1. FrPu₂Cl₆ (C2/m): r2SCAN+rVV10 magnetic moment 11.00 μB/formula unit
2. rutile-type zirconium(IV) oxide: r2SCAN+rVV10 magnetic moment 0.00 μB/formula unit
3. Au₅Ga₂ (C2/c): r2SCAN meta-GGA magnetic moment 0.00 μB/formula unit
4. CdGa₂SiN₄ (I4̄): HSEsol magnetic moment 0.00 μB/formula unit
5. cubanite (CuFe2S3) (Pnma): HSE06+D3 (remark: D3 may have made this false; in its own antiferromagnetic order) magnetic moment 0.00 μB/formula unit
6. LaRhSn (Pnma): r2SCAN meta-GGA magnetic moment 0.00 μB/formula unit
7. K₂PtSe₂ (Immm): HSE06 hybrid DFT magnetic moment 0.00 μB/formula unit
8. LiCuNiF₆ (P4₂nm): r2SCAN+U magnetic moment 0.00 μB/formula unit
9. AgTeO₄ (Cccm): r2SCAN meta-GGA magnetic moment 0.00 μB/formula unit
10. Cu₃CeBi₂ (P3̄m1): DFT (PBEsol) (remark: another spin order may be lower) magnetic moment 0.95 μB/formula unit
11. Mg₄Sc₄CoNi (Cmmm): r2SCAN meta-GGA (remark: another spin order may be lower) magnetic moment 1.56 μB/formula unit
12. Al₂MnNi (P4/mmm): DFT (PBE) magnetic moment 2.13 μB/formula unit
13. Y₄VP₂Se (P2/m): BEEF-vdW (remark: another spin order may be lower) magnetic moment 3.94 μB/formula unit
14. Ta₂Co₂O₆F (Fd3̄m): PBE+U (remark: another spin order may be lower) magnetic moment 5.85 μB/formula unit
15. CsSnBi (P3m1): r2SCAN+rVV10 magnetic moment 0.00 μB/formula unit
16. Gd3SnS (Pm-3m): optPBE-vdW (remark: another spin order may be lower) magnetic moment 20.75 μB/formula unit
17. CaMg₄B (P3̄m1): DFT (PBEsol) magnetic moment 0.00 μB/formula unit
18. Lu3TiO (Pm-3m): DFT (PBEsol) (remark: another spin order may be lower) magnetic moment 1.40 μB/formula unit
19. Ti₆TaBi (Amm2): r2SCAN meta-GGA magnetic moment 0.00 μB/formula unit
20. cubic perovskite lead hafnium oxide: r2SCANh magnetic moment 0.00 μB/formula unit
21. Ca₂InMnO₅ (Ima2): PBE+U (remark: another spin order may be lower) magnetic moment 4.00 μB/formula unit
22. MnSSe (P2/m): r2SCAN meta-GGA (remark: another spin order may be lower) magnetic moment 3.01 μB/formula unit
23. SrNiF₄ (Cmc2₁): HISS (remark: not the ground state) magnetic moment 2.00 μB/formula unit
24. LiNi₂SbO₄ (P4/nmm): r2SCAN meta-GGA magnetic moment 0.00 μB/formula unit